crystal & space group & theory & remark & result \\
\hline
Pr-Sc-Pt-Zn compound PrScPt$_{2}$Zn & F222 & PBEsol+SOC & another spin order may be lower & magnetic moment 2.37 μB per formula unit \\
lanthanum tungsten manganese oxide (LaW$_{2}$MnO$_{8}$) & P$\bar{1}$ & r2SCAN & another spin order may be lower & magnetic moment 4.00 μB per formula unit \\
bismuth ferrite & C2/c & r2SCAN+U & - & total magnetic moment 0.00 μB per formula unit \\
molybdenum nickel phosphide (MoNiP) & P$\bar{6}$2m & r2SCAN & - & total spin moment 0.00 μB/formula unit \\
W5Mo4Re3C12 & Amm2 & r2SCAN & - & total magnetic moment 0.00 μB/formula unit \\
lead thorium oxide (PbThO$_{4}$) & I4$_{1}$/a & HSE06 & - & magnetic moment 0.00 μB per formula unit \\
titanium tungsten gold carbide (Ti$_{2}$W$_{2}$Au$_{2}$C$_{3}$) & P$\bar{3}$m1 & r2SCAN & - & net magnetic moment 0.00 μB/formula unit \\
Pb$_{2}$BeSi$_{2}$O$_{7}$ & P$\bar{4}$2$_{1}$m & r2SCAN & - & total magnetic moment 0.00 μB per formula unit \\
Al$_{8}$SbAs$_{7}$ & F$\bar{4}$3m & r2SCANh & - & magnetic moment per formula unit 0.00 μB \\
Mn-Ru-Al compound MnRu$_{2}$Al & I4/mmm & PBEsol & - & total magnetic moment 0.00 μB/formula unit \\
chromium platinum selenide (CrPt$_{3}$Se$_{8}$) & C2/m & PBEsol+SOC & another spin order may be lower & magnetic moment per formula unit 2.75 μB \\
Cs2KMoF6 & Fm-3m & r2SCAN+U & - & magnetic moment 3.0 μB per formula unit \\
cesium beryllium hydride (CsBeH$_{3}$) & Pnma & r2SCAN+rVV10 & - & M$_{tot}$ 0.00 μB per formula unit \\
chalcopyrite zinc silicon phosphide & I$\bar{4}$2d & r2SCAN & - & net moment 0.00 μB/formula unit \\
HfTaHg5Te & P4/nmm & r2SCAN+rVV10 & - & magnetic moment 0.00 μB per formula unit \\
CaMgSi & Pnma & r2SCAN+rVV10 & - & total magnetic moment per formula unit 0.00 μB \\
uranium osmium boride (UOs$_{3}$B) & Pm$\bar{3}$m & PBEsol & - & magnetic moment 0.63 μB per formula unit \\
Na4CdP2 & Cc & r2SCAN+rVV10 & - & magnetic moment 0.00 μB per formula unit \\
BaMn2Ru4O11 & C2/c & r2SCAN+U & - & total magnetic moment 2.00 μB/formula unit \\
Li$_{4}$Al$_{4}$Ti$_{2}$Nb$_{4}$WO$_{25}$ & P1 & r2SCAN & - & total magnetic moment 0.00 μB/formula unit \\
cesium iron fluoride (Cs$_{4}$Fe$_{3}$F$_{13}$) & P2/m & r2SCAN+U & - & total magnetic moment per formula unit 0.00 μB \\
strontium rhodium chloride (SrRhCl$_{6}$) & R$\bar{3}$m & AM05+SOC & another spin order may be lower & net moment per formula unit 0.98 μB \\
calcium yttrium germanide (CaYGe2) & Cmcm & r2SCAN & - & M$_{tot}$ 0.00 μB per formula unit \\
Mn3SiBi2 & P-6m2 & r2SCAN+rVV10 & - & magnetic moment per formula unit 0.00 μB \\